First-principles data

[r²SCAN+rVV10] Fe2Ga3S7 (iron gallium sulfide) (P1): net magnetic moment = 0.00 μB per formula unit
[r2SCAN] NaLi2Cu2P2 (sodium lithium copper phosphide) (P63mc): net magnetic moment = 0.00 μB per formula unit
[PBEsol] Bi2RuAlO6 (bismuth ruthenium aluminum oxide) (R-3m) (remark: another spin order may be lower): net magnetic moment = 1.00 μB per formula unit
[r2SCAN] Co-Mn-Al compound Co2MnAl (P4/mmm): net magnetic moment = 0.00 μB per formula unit